r2SCAN meta-GGA gives RbEuNb2O6 [Fm-3m, #225] a unit cell volume of 524.8 Å³, a number of atoms in the cell of 40 and a volume per atom of 13.12 Å³.